Simulation summary

Formula  Symmetry  System  Theory  Mean linear thermal expansion coefficient from 300 to 800 K by molecular dynamics with a universal interatomic potential [×10⁻⁶ K⁻¹]  Difference between the highest and lowest axial thermal expansion coefficients over 300–800 K from molecular dynamics with a universal machine-learning potential [×10⁻⁶ K⁻¹]
rhombohedral nickel(III) fluoride  R-3, no. 148  temperature: 800  PET-OMat  32.7  6.7